Q: What does r2SCAN, harmonic, at constant volume give for HfZr3C2 in R-3m?
A: The harmonic heat capacity at 298 K by r2SCAN is 122.4 J/(mol K).

Task: estimate the r2SCAN, harmonic, at constant volume result for Fe2CoB2 in P4/mbm.
Answer: harmonic heat capacity at 298 K by r2SCAN 96.0 J/(mol K)

Q: What does r2SCAN, harmonic, at constant volume give for LaIrGe3 in I4mm?
A: The harmonic heat capacity at 298 K by r2SCAN is 119.0 J/(mol K).

Q: What does r2SCAN, harmonic, at constant volume give for lithium peroxide (Li2O2) in P$\bar{6}$m2, hexagonal?
A: The harmonic heat capacity at 298 K by r2SCAN is 72.8 J/(mol K).
Experiment gives Li2O2 (P63/mmc) a heat capacity of 70.6 J/(mol K) (298 K).

Q: What does r2SCAN+rVV10, harmonic, at constant volume give for YGeTe3 in R-3?
A: The harmonic heat capacity at 298 K by r2SCAN is 120.0 J/(mol K).

Q: What does r2SCAN, harmonic, at constant volume give for AlPd$_2$MgLa in P4/nmm, tetragonal?
A: The harmonic heat capacity at 298 K by r2SCAN is 117.5 J/(mol K).

Task: estimate the r2SCAN+rVV10, harmonic, at constant volume result for VAg$_3$Se$_4$ in P$\bar{4}$3m, cubic (element: Ag).
Answer: harmonic heat capacity at 298 K by r2SCAN 188.8 J/(mol K)

Q: What does r2SCAN, harmonic, at constant volume give for Ag3GeO4 in P-1 (element: Ag)?
A: The harmonic heat capacity at 298 K by r2SCAN is 161.6 J/(mol K).